Calculated properties

r²SCAN+SOC gives monoclinic SnCuLaS3 (P21/m, monoclinic) a VB spin splitting of 0.00 meV, a k-linear spin-splitting coefficient of the valence band of 0.00 eV Å, a conduction-band spin splitting of 0.00 meV and a CB spin-splitting coefficient α of 0.00 eV Å.